{"formula": "Y2MnNi3", "sg": "P-3m1", "xc": "r²SCAN", "maximum on-site magnetic moment [Bohr magnetons]": 3.42, "net magnetization [T]": 0.00, "modulus of the electron spin polarization P(EF) [%]": 0.00, "energy change from FM to the most stable non-FM ordering [meV per magnetic atom]": -124}
{"formula": "triclinic C₁₈H₂₆K₂N₂O₄S₄", "sg": "#2", "xc": "HSE06", "theoretical direct band gap [eV]": 3.85, "theoretical SOC-corrected band gap [eV]": 3.85}
{"formula": "monoclinic C₁₂H₉BrO", "sg": "#9", "xc": "r2SCAN+rVV10 shifted to the HSE06 gap", "n∞": 1.81, "clamped-ion dielectric permittivity ε(∞)": 3.27, "refractive index at 589 nm": 1.86, "Δn (long-wavelength limit)": 0.367, "birefringence Δn at 589 nm": 0.414, "Abbe number (νd)": 22}
{"formula": "orthorhombic Bi₂GeO₅", "sg": "#36", "case": "O 1s photoelectron line", "xc": "HSE06", "core-electron binding energy (CEBE) measured from the VB top [eV]": 527.20}
{"formula": "R-3m SrSn2As2(0001) on I-42m Zr3GeO8(001)", "xc": "r2SCAN+rVV10", "shortest nearest-neighbor distance across the interface [Å]": 3.05, "interface dipole [eV]": -0.48}
{"formula": "tetragonal Ba₅InI₄", "sg": "#87", "xc": "r2SCAN+rVV10", "maximum ρλ over the transport axes [×10⁻¹⁶ Ω m²]": 74.2}
{"formula": "Tc4Os4CN", "sg": "P-6m2", "xc": "r²SCAN", "ρλ product [10⁻¹⁶ Ω m²]": 8.6, "ρλ figure of merit along the optimum axis [10⁻¹⁶ Ω m²]": 8.2, "worst-axis ρλ product [10⁻¹⁶ Ω m²]": 9.5, "spin polarization of the current (negative for minority spin) [%]": 0.00}
{"formula": "CuP3O9", "sg": "P212121", "xc": "r²SCAN", "electron mass parallel to the c-axis [m0]": 5.7, "effective mass of electrons along the crystallographic a axis [m0]": 44, "electron effective mass me* along the b direction [m0]": 48}
{"formula": "tetragonal Ca₂Ir₄Ga₃Ge", "sg": "#115", "case": "Mössbauer hyperfine parameters of 193Ir", "xc": "r²SCAN", "average Mössbauer isomer shift (IS) referenced to iridium metal [mm/s]": 0.46}
{"formula": "monoclinic Ag₂PO₃F", "sg": "#15", "case": "electrons as charge carriers", "xc": "HSE06 + SOC", "S at carrier concentration 1e+18 cm⁻³ and T = 300 K [μV/K]": -401, "S at carrier concentration 1e+19 cm⁻³ and T = 300 K [μV/K]": -210, "S at carrier concentration 1e+20 cm⁻³ and T = 300 K [μV/K]": -67}
{"formula": "cubic BaSr", "sg": "#227", "xc": "r²SCAN", "net spin moment [μB per atom]": 0.00}
{"formula": "Sr2CuO2I2", "sg": "I4/mmm", "xc": "r2SCAN+rVV10", "atomic volume [Å3/atom]": 22.9}